SbO₂F in #9 / DFT (r2SCAN) / average vibrational frequency of the antimony atoms 239 1/cm / average vibrational frequency of the oxygen atoms 477 1/cm / average vibrational frequency of the fluorine atoms 287 1/cm
Zn₃WN₄ in #121 / DFT (r2SCAN) / average vibrational frequency of the zinc atoms 175 1/cm / average vibrational frequency of the tungsten atoms 198 1/cm / average vibrational frequency of the nitrogen atoms 555 1/cm
Ga₃O₃(AsO₄) in #160 / DFT (r2SCAN) / average vibrational frequency of the gallium atoms 239 1/cm / average vibrational frequency of the arsenic atoms 345 1/cm / average vibrational frequency of the oxygen atoms 484 1/cm
strontium metasilicate in #33 / DFT (r2SCAN) / average vibrational frequency of the strontium atoms 141 1/cm / average vibrational frequency of the silicon atoms 592 1/cm / average vibrational frequency of the oxygen atoms 478 1/cm